Calculated properties

Within PBE+D4, wurtzite indium nitride (P63mc) (+0.5% uniaxial strain parallel to [0001]) is found to have an energy relative to the unstrained cell of 0.174 meV/atom and a uniaxial stress, positive in tension of 0.864 GPa.
Au2LuAgF6 (P-1) was studied in DFT-r2SCAN, where its net moment equals 0.0 μB/atom.
SnClF (Pnma) was studied in DD-r2SCANH with spin-orbit coupling, where its excess of the least direct gap over the band gap by DD-r2SCANH equals 0.03 eV.
Within DFT-r2SCAN, RhLi4H4 (I4/m) is found to have an energy of formation of -0.5 eV/atom.